Compound & Space group & Theory & Result \\
\hline
Mg$_3$CuO$_4$ & Pm$\bar{3}$m & DFT (LDA) & conventional cell volume 71.30 Å³; number of formula units Z 1 \\
cubic TiO$_2$ & Fm$\bar{3}$m & LDA+U & conventional cell volume 109.9 Å³; number of formula units Z 4 \\
Cd4HgSe5 & I-4m2 & DFT-r2SCAN & conventional cell volume 579.8 Å³; number of formula units Z 2 \\
Pd$_3$B & C2/m & DFT-r2SCAN & conventional cell volume (Z = 4) 212.6 Å³ \\
CdSnP$_8$O$_{22}$ & P$\bar{1}$ & DFT-r2SCAN & conventional cell volume (Z = 2) 887.7 Å³; volume per atom 13.87 Å³ \\
TeOF$_2$ & Pca2$_1$ & r2SCAN+D4 & conventional cell volume (Z = 4) 258.7 Å³ \\
TiCoAl & I4mm & HISS & conventional cell volume 78.79 Å³; number of atoms in the cell 6 \\
cubic HgF$_2$ & - & PET-OMATPES (a learned potential that was trained on r2SCAN), at its own relaxed structure and not DFT's & conventional cell volume 171.7 Å³; number of formula units Z 4 \\
Li$_2$SOH$_2$ & Pm & DFT-PBEsol & conventional cell volume (6 atoms) 69.18 Å³ \\
CdGeN2 & P3m1 & SevenNet-l3i5 (machine-learned potential) & conventional cell volume (4 atoms) 55.98 Å³ \\
Heusler Fe$_2$VSn & - & DFT-r2SCAN & conventional cell volume (16 atoms) 220.2 Å³ \\
Mo$_3$SiC$_4$ & P$\bar{4}$3m & SevenNet-l3i5 (machine-learned potential) & conventional cell volume (8 atoms) 96.94 Å³ \\
CdIn$_2$SiAs$_4$ & I$\bar{4}$2m & r2SCAN+rVV10 & conventional cell volume 413.6 Å³; number of atoms in the cell 16 \\
PrRu4P12 & Im-3 & RPBE & conventional cell volume (Z = 2) 540.3 Å³; volume per atom 15.89 Å³ \\
MnZrCl$_6$ & R$\bar{3}$ & r2SCAN+U & conventional cell volume (hexagonal axes) 595.0 Å³; number of atoms in the cell 24 \\
Ca$_2$AuO$_2$Br & R$\bar{3}$m & DFT (LDA) & conventional cell volume (hexagonal axes, Z = 3) 336.2 Å³ \\